DFT results

Q: What does DFT-HSE06 give for Cu3(SeO3)2F2 (C2/m, monoclinic)?
A: The calculated monolayer band gap is 3.88 eV.

Task: estimate the r2SCAN+rVV10 result for PbHI3 (P-1, triclinic).
Answer: calculated monolayer band gap 2.54 eV, calculated Eg,dir (monolayer) 2.57 eV and calculated SOC-included band gap Eg of the monolayer 2.04 eV